DFT results

Task: estimate the r2SCAN result for Lu6Ni2Sn (space group Immm).
Answer: ħω_p (intraband, unscreened) 1.53 eV, smallest eigenvalue of the unscreened plasma frequency tensor 1.42 eV, lowest plasmon energy ħω_pl 14.12 eV, negative of the ratio of the real to the imaginary part of the permittivity at 633 nm 0.07, opaque-surface solar absorptance α_sol 43 % and visible light transmittance of a 10 nm film 27 %